At the r2SCAN+rVV10 level, cubic Li₂S (110)/monoclinic BaTi₂O₅ (101̄) shows a work of separation of 1.09 J m⁻², a shortest film–substrate distance of 1.89 Å and an interface dipole Δ of -0.0250 eV.
According to r2SCAN+rVV10, P3121 BeF2(10-11) on C2/m Sc2Si2O7(010) has a work of separation of 1.55 J m⁻², a shortest film–substrate distance of 1.58 Å and an interface dipole Δ of 0.35 eV.
According to r2SCAN+rVV10, P4/nmm AgLaOS(001) on R3m BaTiO3(11-20) has a work of separation of 0.755 J m⁻², a shortest film–substrate distance of 2.22 Å and an interface dipole Δ of 0.191 eV.
At the r2SCAN+rVV10 level, a film of Sb (0001) on WB (110) shows a work of separation of 1.05 J m⁻², a work of adhesion (limited to the metal's work of cohesion) of 0.60 J m⁻², a θc of 0 ° and a film–substrate separation of 2.29 Å.
According to r2SCAN+rVV10, hexagonal InGaO₃ (0001)/rhombohedral CdCl₂ (0001) has a work of separation of 0.198 J m⁻², a shortest film–substrate distance of 3.16 Å and an interface dipole Δ of 0.143 eV.
According to r2SCAN+rVV10, C2/c Ba2ZnO3(001) on R3m InGaZnO4(11-20) has a work of separation of 1.44 J m⁻², a shortest film–substrate distance of 1.88 Å and an interface dipole Δ of -1.16 eV.
According to r2SCAN+rVV10, hexagonal WS₂ (0001)/cubic antiperovskite Ca₃PN (110) has a work of separation of 0.60 J m⁻² and a shortest film–substrate distance of 2.89 Å.
At the r2SCAN+rVV10 level, δ-NbN (100)/rhombohedral Ti₈C₅ (011̄2) shows a work of separation of 4.36 J m⁻², a shortest film–substrate distance of 2.05 Å and a work function of NbN minus that of Ti₈C₅ of -0.839 eV.
According to r2SCAN+rVV10, cubic SrSe (100)/antiperovskite Na₃OCl (100), lattice match 2 has a work of separation of 0.517 J m⁻², a shortest film–substrate distance of 2.52 Å and an interface dipole Δ of 0.839 eV.
At the r2SCAN+rVV10 level, P6222 NbSi2(10-10) on P4/nmm CaHCl(001) (remark: this method failed a lab check: work of separation) shows a work of separation of 0.537 J m⁻².
At the r2SCAN+rVV10 level, fcc Al (110)/trigonal Cs₂PtC₂ (101̄0) (remark: this method failed a lab check: work of separation) shows a work of separation of 0.323 J m⁻².
At the r2SCAN+rVV10 level, TaN (112̄0) [P6̄m2]/hexagonal Ti (0001) shows a work of separation of 5.13 J m⁻², a shortest film–substrate distance of 2.24 Å and a work function of TaN minus that of Ti of -0.10 eV.